DFT results

| Compound | Space group | Functional | Result |
|---|---|---|---|
| sodium hexafluorozirconate | P-62m | PBEsol | unit cell volume (Z = 1) 102.0 Å³ |
| TiZrHf2Se8 | P3m1 | rVV10 | unit cell volume (12 atoms) 300.4 Å³; volume per atom 25.03 Å³ |